DFT results

Within r2SCAN+U, potassium trichloronickelate(II) (KNiCl$_{3}$) [P6$_{3}$cm, #185] is found to have a vibrational entropy at 50 K of 27.5 J/(mol K), a vibrational entropy at 100 K of 72.5 J/(mol K), a vibrational entropy at 200 K of 142.0 J/(mol K), a vibrational entropy at 298 K of 188.0 J/(mol K), a vibrational entropy at 600 K of 272.5 J/(mol K) and a vibrational entropy at 1000 K of 336.0 J/(mol K).